First-principles data

With r2SCAN meta-GGA, we obtain for the V-Rh-Zn-Ga compound VRh<sub>4</sub>Zn<sub>2</sub>Ga [No. 123] an energy above hull of 0.0 meV/atom, a cohesive energy of 4.63 eV/atom, a states at Fermi level of 0.31 per eV per atom, an unenhanced Sommerfeld coefficient of 5.84 mJ/(mol K²) and a density of 10.33 g/cm³.
With r2SCAN meta-GGA, we obtain for the Sc-Co-In compound Sc<sub>4</sub>CoIn<sub>3</sub> [No. 123] an energy above hull of 1 meV/atom, a cohesive energy of 4.02 eV/atom, a states at Fermi level of 0.39 per eV per atom, an unenhanced Sommerfeld coefficient of 7.36 mJ/(mol K²) and a density of 5.84 g/cm³.
Calculations on the iron tin ruthenium oxide FeSnRuO<sub>6</sub> [No. 102] with r2SCAN+U yield an energy above hull of 35 meV/atom, a states at Fermi level of 0.03 per eV per atom, an unenhanced Sommerfeld coefficient of 0.54 mJ/(mol K²), a density of 6.18 g/cm³ and a formation energy with spin-orbit coupling of -1.545 eV/atom.
Calculations on the calcium platinum silicide CaPt<sub>3</sub>Si<sub>2</sub> [No. 12] with r2SCAN meta-GGA yield an energy above hull of 1 meV/atom, a cohesive energy of 5.73 eV/atom, a states at Fermi level of 0.34 per eV per atom, an unenhanced Sommerfeld coefficient of 4.74 mJ/(mol K²), a density of 11.24 g/cm³ and a formation energy with spin-orbit coupling of -0.963 eV/atom.